Simulation summary

Crystal & Symmetry & Method & Remark & Total spin moment [μB/formula unit] \\
\hline
iron monosilicide & P6$_3$/mmc & LDA & another spin order may be lower & 1.22 \\
Hf$_2$CrPt & P4/mmm & PBEsol & - & 0.48 \\
Ni$_3$RuAl$_4$ & Im-3m & r2SCAN & - & 0.00 \\
Cs$_5$Co$_2$O$_6$(O$_3$) & P1 & r2SCAN+U & the magnetic order is undecided & 1.00 \\
Pm4Lu2O9 & Cm & r2SCAN & 4f moments left out & 0.00 \\
CuSbTe & Cmcm & rev-vdW-DF2 & - & 0.00 \\
ReP2 & Pnnm & r2SCAN & - & 0.00 \\
Li$_5$Si & P6/mmm & r2SCAN & - & 0.00 \\
TiVO4 & Pmma & BEEF-vdW & - & 1.00 \\
Ca$_2$CoO$_3$F & Cmme & PBE+U & - & 0.00 \\
tungsten carbide & I4$_1$md & r2SCAN & - & 0.00 \\
KBi$_2$CuTe$_4$ & P2/m & r2SCAN & - & 0.00 \\
TiWO$_4$ & C2/m & r2SCAN & - & 0.00 \\
Al3B4N & R3m & r2SCAN & - & 0.00 \\
Nb2WMoO8 & C2/m & PBE & another spin order may be lower & 0.8 \\
KBa3Sr4Ir4Ta4O24 & P-42m & r2SCAN & - & 0.00 \\
Pt7Sn3 & C2/m & r2SCAN & - & 0.00 \\
nickel(III) phosphate & Cmcm & r2SCAN+U & - & 2.6 \\
Ba$_2$NiF$_6$ & P-3m1 & WC & other calculations of this phase find no net moment & 2.00 \\
Li$_2$HgSnSe$_4$ & I-4 & HSE06 & - & 0.00 \\
CsHg4P3 & P4/mmm & r2SCAN & - & 0.00 \\
La$_2$MoO$_6$ & I-42m & SCAN & - & 0.00 \\
Ac$_3$ZnFe$_2$O$_9$ & P-3m1 & r2SCAN+U & - & 9.0 \\
melilite-type Sr$_2$ZnGe$_2$O$_7$ & - & r2SCAN & - & 0.00 \\